First-principles data

Formula & Space group & Functional & Result \\
\hline
YHfNi4Ga2 & P-6m2 & r2SCAN+rVV10 & unit cell volume 119.7 Å³; number of atoms in the cell 8; volume per atom 14.96 Å³ \\
HfAuTl & F$\bar{4}$3m & r²SCAN & unit cell volume 272.2 Å³; number of formula units Z 4 \\
K$_4$NiO$_4$ & C2/m & HSE06 & unit cell volume (Z = 2) 324.9 Å³ \\
1T-TiS2 & P-3m1 & revTPSS & unit cell volume (3 atoms) 59.22 Å³ \\
Zr$_2$Rh$_2$GaAl & P$\bar{6}$m2 & r²SCAN & unit cell volume (6 atoms) 99.20 Å³; volume per atom 16.53 Å³ \\
Heusler ScCu2In & Fm-3m & PBE & unit cell volume (Z = 4) 265.8 Å³ \\
ScGaO$_3$ & R$\bar{3}$ & r²SCAN & unit cell volume (hexagonal axes) 319.2 Å³; number of atoms in the cell 30 \\
NbVW$_2$ & Cmmm & r2SCAN+rVV10 & unit cell volume 124.7 Å³; number of atoms in the cell 8 \\
dolomite (calcium magnesium carbonate) & - & HSEsol & unit cell volume (hexagonal axes, Z = 3) 313.2 Å³ \\
ScTc$_2$ & I4/mmm & r²SCAN & unit cell volume 96.12 Å³; number of atoms in the cell 6; volume per atom 16.02 Å³ \\
Ba2Ti6O13 & C2/m & r²SCAN & unit cell volume (42 atoms) 533.8 Å³; volume per atom 12.71 Å³ \\
CsBr$_2$ & C2/m & HSE06 & unit cell volume 582.5 Å³; number of atoms in the cell 12 \\